DFT results

When a self-trapped hole in CsYCdSe$_{3}$ (space group Cmcm) is calculated with r2SCAN+rVV10, the polaron stabilization energy is 0.10 eV, the trap level above the valence band edge is 0.99 eV and the lattice distortion energy is 0.89 eV.